First-principles data

monoclinic WNi$_2$RhPt [P2$_1$/m] by r2SCAN -> W 5d PDOS per atom integrated over occupied states 4.9, DOS-weighted average of E − E$_F$ over occupied W 5d states -3.58 eV, Ni 3d PDOS per atom integrated over occupied states 8.8, DOS-weighted average of E − E$_F$ over occupied Ni 3d states -2.16 eV, Rh 4d PDOS per atom integrated over occupied states 8.3, DOS-weighted average of E − E$_F$ over occupied Rh 4d states -3.03 eV
monoclinic Zr$_4$SnTe$_5$ [C2/m] by r2SCAN+rVV10 -> Te 5s PDOS per atom integrated over occupied states 1.8, DOS-weighted average of E − E$_F$ over occupied Te 5s states -11.60 eV, Te 5p PDOS per atom integrated over occupied states 4.4, DOS-weighted average of E − E$_F$ over occupied Te 5p states -3.20 eV
rhombohedral Zr$_2$V$_3$Mo [R$\bar{3}$m] by r2SCAN -> Zr 4d PDOS per atom integrated over occupied states 3.1, DOS-weighted average of E − E$_F$ over occupied Zr 4d states -1.31 eV, V 3d PDOS per atom integrated over occupied states 3.9, DOS-weighted average of E − E$_F$ over occupied V 3d states -1.20 eV, Mo 4d PDOS per atom integrated over occupied states 5.6, DOS-weighted average of E − E$_F$ over occupied Mo 4d states -1.86 eV
hexagonal TlNiF$_3$ [P6$_3$/mmc] by r2SCAN+U -> F 2p PDOS per atom integrated over occupied states 5.7, occupied F 2p band centre relative to the VBM -3.16 eV
monoclinic TlS$_2$IO$_8$ [C2/m] by r2SCAN -> Tl 6s PDOS per atom integrated over occupied states 2.0, occupied Tl 6s band centre relative to the VBM -1.68 eV, Tl 6p PDOS per atom integrated over occupied states 0.4, occupied Tl 6p band centre relative to the VBM -3.73 eV, S 3p PDOS per atom integrated over occupied states 1.2, occupied S 3p band centre relative to the VBM -6.16 eV
Sr3CeTh2N6 [C2/m] by r2SCAN -> Ce 5d PDOS per atom integrated over occupied states 1.8, occupied Ce 5d band centre relative to the VBM -1.81 eV, Ce 4f PDOS per atom integrated over occupied states 0.9, occupied Ce 4f band centre relative to the VBM -0.81 eV, Th 6d PDOS per atom integrated over occupied states 1.9, occupied Th 6d band centre relative to the VBM -1.88 eV
6R-TaSe2 [R3m] by r2SCAN+rVV10 -> Ta 5d PDOS per atom integrated over occupied states 3.9, Se 4p PDOS per atom integrated over occupied states 4.3, DOS-weighted average of E − E$_F$ over occupied Se 4p states -3.52 eV
LaFe2SiP [I4mm] by r2SCAN -> La 5d PDOS per atom integrated over occupied states 2.3, DOS-weighted average of E − E$_F$ over occupied La 5d states -3.05 eV, La 4f PDOS per atom integrated over occupied states 0.2, DOS-weighted average of E − E$_F$ over occupied La 4f states -2.11 eV, Fe 3d PDOS per atom integrated over occupied states 6.8, DOS-weighted average of E − E$_F$ over occupied Fe 3d states -2.52 eV